| Compound | Space group | Functional | Cell volume V (hexagonal axes, 30 atoms) [Å³] | Volume per atom [Å³] |
|---|---|---|---|---|
| BiSc3S2Te4 | R3m | HSE06+D3(BJ) | 794.5 | 26.48 |